DFT results

compound  symmetry  functional  unit-cell volume [Å³]  number of formula units Z
Cd$_4$Fe$_6$MoO$_{16}$  C2, No. 5  PBE+U  913.1  2
AlGeTe$_3$  P$\bar{3}$1m, No. 162  r2SCAN+D4  301.3  2